Calculations on Li9MgCo2O3 (P-3m1) with DFT-r2SCAN (remark: another spin order may be lower) yield a total magnetic moment of 3.07 μB per formula unit.
With r2SCAN+rVV10, we obtain for trigonal MnTi2S6 (P-3m1, #164) a total magnetic moment of 3.00 μB per formula unit.